Computed values

r2SCAN run on Ca2MgAg3 [P6_3/mmc] finished: second-order elastic constant C11 = 86.3 GPa, second-order elastic constant C12 = 35.4 GPa, second-order elastic constant C13 = 32.4 GPa, second-order elastic constant C33 = 81.6 GPa, second-order elastic constant C44 = 14.8 GPa
r2SCAN run on luzonite-type InGa3P4 finished: second-order elastic constant C11 = 128 GPa, second-order elastic constant C12 = 58.6 GPa, second-order elastic constant C44 = 63.2 GPa
r2SCAN run on Sc5P4Se [I4/m] finished: second-order elastic constant C11 = 213 GPa, second-order elastic constant C12 = 50.0 GPa, second-order elastic constant C13 = 37.2 GPa, second-order elastic constant C33 = 231 GPa, second-order elastic constant C44 = 58.6 GPa, second-order elastic constant C66 = 71.8 GPa
r2SCAN+rVV10 run on C13H7Cl3O3 [P-1] finished: second-order elastic constant C24 = 1.9 GPa, second-order elastic constant C25 = -1.8 GPa, second-order elastic constant C26 = 0.0 GPa, second-order elastic constant C34 = 12.4 GPa, second-order elastic constant C35 = 1.3 GPa, second-order elastic constant C36 = -0.8 GPa
r2SCAN+rVV10 run on Ba3Si2P4 [C2/c] finished: second-order elastic constant C46 = 2.7 GPa
r2SCAN run on AuAlSn [P4/nmm] finished: second-order elastic constant C11 = 132 GPa, second-order elastic constant C12 = 71.8 GPa, second-order elastic constant C13 = 70.4 GPa, second-order elastic constant C33 = 103 GPa, second-order elastic constant C44 = 12.6 GPa, second-order elastic constant C66 = 22.4 GPa
r2SCAN run on AlTa6C3S6 [C2/m] finished: second-order elastic constant C46 = -10.0 GPa
r2SCAN+rVV10 run on C5H5Ag2Cl2NS [P21/c] finished: second-order elastic constant C11 = 29.6 GPa, second-order elastic constant C12 = 17.3 GPa, second-order elastic constant C13 = 20.8 GPa, second-order elastic constant C22 = 31.1 GPa, second-order elastic constant C23 = 15.6 GPa, second-order elastic constant C33 = 47.8 GPa
r2SCAN run on ScZrAl2 [Pmmm] finished: second-order elastic constant C44 = 96.4 GPa, second-order elastic constant C55 = 56.6 GPa, second-order elastic constant C66 = 92.2 GPa
r2SCAN run on Sc3InO [Cmcm] finished: second-order elastic constant C44 = 82.8 GPa, second-order elastic constant C55 = 71.7 GPa, second-order elastic constant C66 = 67.3 GPa
r2SCAN run on Hf4GaC2 [Cmcm] finished: second-order elastic constant C44 = 99.6 GPa, second-order elastic constant C55 = 139 GPa, second-order elastic constant C66 = 161 GPa
r2SCAN run on pyrochlore Lu2Ru2O7 finished: second-order elastic constant C11 = 359 GPa, second-order elastic constant C12 = 145 GPa, second-order elastic constant C44 = 94.0 GPa